First-principles data

According to r²SCAN+rVV10, Hg$_{3}$Cd$_{4}$O$_{6}$(OH)Cl in No. 14 has a unit-cell volume of 986.9 Å³ and a number of atoms in the cell of 64. According to DFT (PBEsol), HfSi$_{3}$C$_{2}$Ge$_{2}$ in No. 156 has a cell volume (Z = 1) of 134.8 Å³. At the PET-OMat-S (machine-learned potential) level, LaAlSe$_{2}$ in No. 31 shows a unit cell volume (Z = 2) of 196.8 Å³ and a volume per atom of 24.60 Å³. According to DFT (PBE), ZrAlN$_{2}$ in No. 164 has a cell volume of 42.40 Å³ and a number of atoms in the cell of 4.